When BaSr$_3$Zn in C2/m is calculated with DFT (r2SCAN), the volume of the unit cell (Z = 4) is 997.0 Å³.